{"compound": "cubic perovskite RbHgF3", "space_group": "Pm-3m, no. 221", "method": "DFT-PBEsol", "theoretical band gap [eV]": 0.41}
{"compound": "WNi8", "space_group": "I4/mmm, no. 139", "method": "DFT-r2SCAN", "elastic constant (C11) [GPa]": 397, "elastic constant (C12) [GPa]": 114, "elastic constant (C13) [GPa]": 206, "elastic constant (C33) [GPa]": 325, "elastic constant (C44) [GPa]": 147, "elastic constant (C66) [GPa]": 60.5}
{"compound": "Ca2AlF7", "space_group": "Pnma, no. 62", "method": "r²SCAN+rVV10", "magnetic moment [μB/atom]": 0.00}
{"compound": "TiGe2(010) (Fddd) on a SrO(100) (Fm-3m) substrate", "method": "r²SCAN+rVV10", "remark": "this method failed a lab check: work of separation", "work of separation [J/m²]": 0.608}
{"compound": "Pd15CuBeBi7", "space_group": "P1, no. 1", "method": "DFT-r2SCAN", "bulk modulus [GPa]": 109}
{"compound": "PtAgCu", "space_group": "I4mm, no. 107", "method": "DFT-r2SCAN", "formation energy [eV/atom]": -0.05}
{"compound": "Mn4FeCo10Ga5", "space_group": "R-3m", "method": "DFT-r2SCAN", "states at the Fermi level per eV per atom of its element (Mn 3d)": 0.47, "states at the Fermi level per eV per atom of its element (Fe 3d)": 0.21, "states at the Fermi level per eV per atom of its element (Co 3d)": 0.75, "states at the Fermi level per eV per atom of its element (Ga 4s)": 0.024, "states at the Fermi level per eV per atom of its element (Ga 4p)": 0.19}
{"compound": "wurtsalt ZnZrN2", "space_group": "P3m1, no. 156", "system": "point defect Tm_{Zn}, equilibrated with the crystal's decomposition phases", "method": "r²SCAN with HSE06 band edges", "remark": "further charges may be stable", "formation energy with Fermi level in mid gap [eV]": 1.36}
{"compound": "NiCrO(PO4)", "space_group": "C2/c", "method": "r²SCAN+U", "rms displacement along one axis at 298 K (Ni) [Å]": 0.065, "rms displacement along one axis at 298 K (Cr) [Å]": 0.055, "rms displacement along one axis at 298 K (P) [Å]": 0.054, "rms displacement along one axis at 298 K (O) [Å]": 0.078}
{"compound": "Ti2Ir3Ga2", "space_group": "R-3m, no. 166", "method": "DFT-r2SCAN", "formation energy [eV/atom]": -0.78}
{"compound": "LaCe2SnO", "space_group": "P4/mmm, no. 123", "method": "DFT-r2SCAN", "remark": "doubtful", "formation energy [eV/atom]": -1.64}
{"compound": "zircon lutetium orthovanadate", "lab value": "band gap = 3.8 eV (single crystal)", "method": "G0W0 from r²SCAN", "electrons' onset of fast impact ionisation by G0W0 [eV]": 9.25, "theoretical band gap by G0W0, as the ionisation rates use it [eV]": 5.28, "holes' onset of fast impact ionisation by G0W0 [eV]": 16.8, "lifetime of electrons 15 eV above the conduction bottom by G0W0 [fs]": 1.42}
{"compound": "monoclinic hafnium oxide", "system": "Ba_{Hf}–F_{O} pair", "method": "DFT-r2SCAN", "binding energy (positive if they attract) (Ba_Hf(-2) + F_O(+1) → Ba_Hf–F_O(-1)) [eV]": 1.00, "binding energy (positive if they attract) (Ba_Hf(-2) + F_O(-1) → Ba_Hf–F_O(-3)) [eV]": 0.92}
{"compound": "Cu3Fe4CmO12", "space_group": "Im-3", "method": "r²SCAN+U", "theoretical least direct gap [eV]": 0.99, "theoretical band gap with spin-orbit coupling [eV]": 0.73}
{"compound": "SrIn2H2", "space_group": "P-3m1, no. 164", "method": "DFT-HSE06", "lowest optical phonon at the zone centre (negative if imaginary) [cm⁻¹]": 76.01}
{"compound": "fcc nickel", "lab value": "bulk modulus = 176 GPa (fcc, commercial purity)", "method": "DFT-r2SCAN", "bulk modulus [GPa]": 220}
{"compound": "NbTe5", "space_group": "Cmcm", "method": "DFT-HSE06", "sizes of the largest moments within atomic spheres (Nb) [μB]": 0.58}
{"compound": "PtNiF2", "space_group": "R-3m, no. 166", "method": "DFT-PBEsol", "volume [Å³/atom]": 15.3}
{"compound": "Hf2RhCu3", "space_group": "P4mm, no. 99", "method": "DFT-r2SCAN", "interband ε2 (3 eV)": 19, "interband ε2 (5 eV)": 12}
{"compound": "Pb2ZrTiO6 (PZT 50/50)", "space_group": "R3m, no. 160", "system": "point defect Co_{i}, optimal growth conditions for forming the defect", "method": "r²SCAN with HSE06 band edges", "remark": "further charges may be stable", "formation energy with Fermi level at valence band top (charge +4) [eV]": -4.73, "formation energy with Fermi level at valence band top (charge +3) [eV]": -4.18, "formation energy with Fermi level at valence band top (charge +2) [eV]": -2.79, "formation energy with Fermi level at valence band top (charge +1) [eV]": -0.40}
{"compound": "Ba2AsI", "space_group": "R-3m", "method": "DFT-r2SCAN", "density [g/cm³]": 4.68, "energy above competing phases [meV/atom]": -73, "cohesive energy [eV/atom]": 3.81}
{"compound": "ZrTi3C2S2", "space_group": "P3m1, no. 156", "method": "revTPSS", "formation energy [eV/atom]": -1.40}
{"compound": "Ba2YAlSe5", "space_group": "P-1, no. 2", "system": "point defect Y_{Al}, optimal growth conditions for forming the defect", "method": "r²SCAN+rVV10 with HSE06 band edges", "formation energy with Fermi level in mid gap [eV]": 1.73}
{"compound": "Cr3BeSiB4 (001) surface", "space_group": "Imm2, no. 44", "system": "non-spin-polarized", "method": "DFT-PBEsol", "surface energy [J/m2]": 2.61}
{"compound": "HfTa8MoGa2 (010) surface", "space_group": "Cccm, no. 66", "method": "DFT-r2SCAN", "surface energy [J/m2]": 2.53}
{"compound": "CoSeS", "space_group": "Pmn2_1, no. 31", "method": "DFT-r2SCAN", "elastic constant (C11) [GPa]": 175, "elastic constant (C12) [GPa]": 57.9, "elastic constant (C13) [GPa]": 70.1, "elastic constant (C22) [GPa]": 213, "elastic constant (C23) [GPa]": 70.1, "elastic constant (C33) [GPa]": 199}
{"compound": "Na2CaP2S6·8H2O", "space_group": "C2/c", "system": "O vacancy, site 8f at 0.18 0.17 0.82", "method": "DD-RSH-CAM", "transition level above valence band (+2/0) [eV]": 1.90, "transition level below conduction band (+2/0) [eV]": 4.11}
{"compound": "In0.25Al0.75P/Al0.4375Ga0.5625As on Al0.4375Ga0.5625As(001)", "method": "HSE06 + SOC", "electron barrier from the first layer into the second [eV]": 0.447, "hole barrier from the first layer into the second [eV]": -0.574, "theoretical first layer's gap [eV]": 2.038, "theoretical second layer's gap [eV]": 1.910}
{"compound": "AsO2", "space_group": "Im-3m", "method": "rev-vdW-DF2", "remark": "without LO-TO splitting", "highest zone-center phonon [cm-1]": 572}
{"compound": "ZrMo2(111) (Fd-3m) on a TiS2(0001) (P-3m1) substrate", "method": "r²SCAN+rVV10", "shortest distance across [Å]": 2.40, "interface dipole [eV]": -2.22}
{"compound": "germanium-arsenic-selenium glass (32 at.% Ge, 38 at.% As and 30 at.% Se)", "method": "r²SCAN with HSE06's shift", "remark": "a learned potential made the glass", "refractive index at 1550 nm": 3.600}
{"compound": "CaNi12", "space_group": "I4/mmm, no. 139", "method": "DFT-r2SCAN", "magnetisation [T]": 0.60, "spin polarisation at Fermi level [%]": -74}